Compound; Space group; Method; Remark; Result; measured
BaZn3In2O7; P63mc; r²SCAN; -; crystallographic density Dx 6.20 g/cc; -
trigonal Cu3Si2Bi3; P-31m; r2SCAN+rVV10; -; "crystallographic density Dx 8.58 g/cc; energy relative to competing phases 380 meV/atom; cohesive energy of the solid 3.37 eV atom⁻¹; DOS at EF 0.36 per eV per atom"; -
monoclinic Sr2VO4; P2_1/c; r2SCAN+U; -; crystallographic density Dx 4.54 g/cc; -
Ru2SO6; P212121; r2SCAN+rVV10; -; "crystallographic density Dx 5.25 g/cc; energy relative to competing phases 66 meV/atom; cohesive energy of the solid 4.89 eV atom⁻¹; DOS at EF 0.29 per eV per atom"; -
orthorhombic Sc2W3O12; -; r2SCAN+rVV10; -; "crystallographic density Dx 4.56 g/cc; energy relative to competing phases 37 meV/atom; cohesive energy of the solid 6.77 eV atom⁻¹"; density = 4.49 g/cm³
cubic FeBe2; Fd-3m; r²SCAN; -; "crystallographic density Dx 4.73 g/cc; energy relative to competing phases 6 meV/atom; cohesive energy of the solid 4.31 eV atom⁻¹; DOS at EF 0.31 per eV per atom"; FeBe2 (P63/mmc): density = 4.632 g/cm³ (X-ray density)
bcc Ba; -; r²SCAN; -; crystallographic density Dx 3.51 g/cc; density = 3.59 g/cm³
LaAu; Cmcm; r²SCAN; -; "crystallographic density Dx 10.06 g/cc; energy relative to competing phases -78 meV/atom; cohesive energy of the solid 4.58 eV atom⁻¹; DOS at EF 0.63 per eV per atom"; -
tetragonal La2AsBi; P4/mmm; r²SCAN; -; "crystallographic density Dx 6.984 g/cc; mean nearest-neighbor separation 3.219 Å; unit cell dimension a 4.553 Å; lattice parameter c 6.443 Å; mean bond length between the La site and its 6 nearest neighbours 3.220 Å"; -
orthorhombic SrY2O4; Cmcm; r²SCAN; -; "crystallographic density Dx 5.26 g/cc; energy relative to competing phases 32 meV/atom; cohesive energy of the solid 6.65 eV atom⁻¹"; SrY2O4 (Pnma): density = 5.28 g/cm³ (polycrystal, 298 K, 98.8% dense, geometric measurement)
non-crystalline W50B40N10 (at.%); -; r²SCAN; a learned potential made the glass; mass density ρm 14.2 g/cc; -
CaHgTe2; Pa-3; r2SCAN+rVV10; -; "crystallographic density Dx 6.36 g/cc; cohesive energy of the solid 2.94 eV atom⁻¹"; -